When LiSb2Te (space group P-3m1) is calculated with r2SCAN, the volume of the unit cell is 106.7 Å³, the number of atoms in the cell is 4 and the volume per atom is 26.68 Å³.

When orthorhombic CdCu2S4Si (space group #39) is calculated with r2SCAN, the unit cell volume (32 atoms) is 622.9 Å³.

When tetragonal Co2Ag3Al3 intermetallic (space group #123) is calculated with r2SCAN+rVV10 (remark: doubtful), the conventional cell volume (Z = 1) is 114.2 Å³.

When monoclinic O2Si (space group #12) is calculated with rigid-ion Morse (force field), the unit-cell volume is 158.8 Å³ and the number of atoms in the cell is 18.

When hexagonal Ti5ZnSb3 (titanium zinc antimonide) (space group #193) is calculated with PBEsol, the conventional cell volume (18 atoms) is 310.1 Å³ and the volume per atom is 17.23 Å³.

We ran r2SCAN+rVV10 on RbPbLaBr6 (space group P-31c) and found that its volume of the unit cell is 725.0 Å³ and its number of atoms in the cell is 18.

We ran r2SCAN+rVV10 on tetragonal CsAgF2 (cesium silver fluoride) (space group #129) and found that its cell volume is 164.4 Å³, its number of atoms in the cell is 8 and its volume per atom is 20.55 Å³.

We ran r2SCAN+rVV10 on Mn2SnO6 (space group P-31m) and found that its cell volume (9 atoms) is 89.46 Å³.